Simulation summary

| crystal | space group | case | functional | remark | result | measured |
|---|---|---|---|---|---|---|
| hexagonal BN(0001)/single-layer ZrS2 interface | - | - | r²SCAN+rVV10 | this method missed its lab check | static εzz of the film (z along the normal) 3.24 | - |
| Sn(NH2)2F2 | C2/m | p-type transport | r²SCAN+SOC | - | highest power factor normalised by the relaxation time at 300 K 34 ×10¹⁰ W/(m K² s); highest power factor normalised by the relaxation time at 600 K 54 ×10¹⁰ W/(m K² s); highest power factor normalised by the relaxation time at 900 K 65 ×10¹⁰ W/(m K² s) | - |
| MnGa2F6 | Pnma | - | DFT-r2SCAN | - | D_calc 3.93 g/cm³; decomposition energy (negative if stable) 74 meV/atom; crystal binding energy relative to isolated atoms 4.19 eV atom⁻¹ | - |
| C17H14O4 | P-1 | - | r²SCAN+rVV10 | - | VB1–VB2 splitting 0.19 eV | - |
| HfCo2Cu | P4/mmm | - | TPSS | - | D(E) averaged from about 0.2 eV below to about 0.2 eV above EF 0.695 states/eV per atom; average electron speed at the Fermi level 2.209 10⁵ m/s; spin polarization near the Fermi level -78.98 %; max. atomic spin moment ms 0.492 Bohr magnetons | - |
| BaRu2Ge2 | Fddd | - | SevenNet-l3i5 (machine-learned potential) | - | average volume per atom 22 Å3/atom | - |
| ScCoNi2C | P4/mmm | - | r²SCAN+SOC | - | orbital magnetic moment of cobalt with spins along c 0.043 Bohr magnetons; orbital magnetic moment of nickel with spins along c 0.008 Bohr magnetons; orbital magnetic moment of carbon with spins along c -0.001 Bohr magnetons; Sc orbital moment for magnetization along the a axis -0.003 Bohr magnetons | - |
| TaNbMn | I4mm | - | DFT-r2SCAN | - | abs(CQ) for Nb 11.8 MHz; highest Nb NQR frequency 1.96 MHz; EFG Vzz (Mn) -0.48 ×10²¹ V/m²; quadrupole asymmetry parameter for manganese 0.00; abs(CQ) for Mn 3.82 MHz; highest Mn NQR frequency 1.15 MHz | - |
| Ga0.875V0.125N | P6_3mc | random mixed crystal | DFT-r2SCAN | - | average volume per atom 11 Å3/atom | - |
| Nb3Au2 | I4/mmm | under uniaxial strain of +1.5% in the [001] direction | PET-OMAD-S (machine-learned potential) | - | energy relative to the unstrained structure 2.144 meV/atom; uniaxial stress σ (positive in tension) 2.604 GPa | - |
| LaRu2P2 | I4/mmm | (001) surface, ending in half a plane of La over P | DFT-r2SCAN | - | outward relaxation of surface La atoms relative to the slab center -0.42 Å | - |
| Ba9Al4 | I4/m | - | DFT-r2SCAN | - | net magnetic moment μ 0.0 μB per atom | - |
| W4BC | P2/c | - | r²SCAN-L | doubtful: it includes the strain energy of another functional's geometry | E_f -0.1 eV atom⁻¹ | - |
| rutile germania | - | nearest-neighbor V_Ge–V_O pair | DFT-r2SCAN | v_Ge–v_O can rearrange into a lower defect | charge-state transition level (−/2−) referenced to the VBM 0.77 eV | - |
| CsMgBi | Cmcm | - | DFT-HSE06 | - | computed direct gap Eg^dir 0.82 eV | - |
| LaAu3Zn4 | P4/mmm | - | DFT-r2SCAN | - | hyperbolic bandwidth 0.00 eV; average imaginary part of the interband relative permittivity (800–2500 nm) 52 | - |
| In3Ga2P3As2 | Imm2 | under biaxial strain of +2% in the (001) plane | MACE-MPA-0+D3(BJ) (machine-learned potential) | without LO-TO splitting | maximum zone-center phonon frequency (no LO-TO splitting) 329 cm-1 | - |
| SrLaMnFeO6 | Cm | - | r²SCAN+U | - | E_f -2.7 eV atom⁻¹ | - |
| CsUVBr6 | P312 | - | r²SCAN+U+rVV10 shifted to the HSE06 gap | - | real part of the refractive index at 589 nm with the electric field perpendicular to c 1.78; index of refraction for c-polarized light (589 nm) 1.74 | - |
| beta-Li2TiO3 | C2/c | at 300 K | DFT-r2SCAN | - | 50% quantile of the κL-weighted phonon frequency distribution 107 cm-1; 90% quantile of the κL-weighted phonon frequency distribution 260 cm-1 | - |
| gallium antimonide | - | - | optB86b-vdW | - | B0 48 GPa | bulk modulus = 56.5 GPa |
| (101)-oriented Cd2SnAs4 surface | Pnma | Cd2As termination above As | r²SCAN+rVV10 | - | average surface stress (fxx + fyy)/2 (positive in tension) 0.2 N/m | - |
| Ba3ZnPtO6 | R-3c | K_Ba | r²SCAN with HSE06 band edges | further charges may be stable | charge-state transition level (0/−) referenced to the VBM 0.63 eV; charge-state transition level (0/−) under the CBM 3.68 eV | - |
| Ti2NiSi2 | P4/mbm | - | DFT-r2SCAN | - | ρab (phonon-limited, 300 K) 48.28 μΩ-cm; phonon-limited resistivity along the c axis at 300 K 50.30 μΩ-cm; electron-phonon coupling strength λ 0.245; electronic MFP λe (T = 300 K) 5.066 nm | - |